According to DFT-PBEsol, Ca₆PAsCl₆ [P4/mmm, No. 123] has a unit cell volume (Z = 1) of 366.8 Å³.
At the DFT-r2SCAN level, Ru₄PbSi₃ [R3, No. 146] shows a unit cell volume (hexagonal axes, 24 atoms) of 351.6 Å³ and a volume per atom of 14.65 Å³.
According to rev-vdW-DF2, Mo₂SSeTe₂ [P3m1, No. 156] has a unit cell volume of 131.6 Å³, a number of formula units Z of 1 and a volume per atom of 21.94 Å³.
According to rVV10, LaI₃ [Cmcm, No. 63] has a unit cell volume (Z = 4) of 631.4 Å³.
At the BLYP level, NbAs [P6₃/mmc, No. 194] shows a unit cell volume (4 atoms) of 76.47 Å³.
According to DFT-r2SCAN, CdZn₅S₄Te₂ [R3, No. 146] has a unit cell volume (hexagonal axes) of 834.2 Å³ and a number of formula units Z of 3.
At the PET-OMat-S (machine-learned potential) level, Ir₃Au₂ [R3̄m, No. 166] shows a unit cell volume (hexagonal axes) of 236.6 Å³, a number of formula units Z of 3 and a volume per atom of 15.77 Å³.
At the r2SCAN+rVV10 level, CH₃SiNO [Pnma, No. 62] shows a unit cell volume of 335.9 Å³ and a number of atoms in the cell of 28.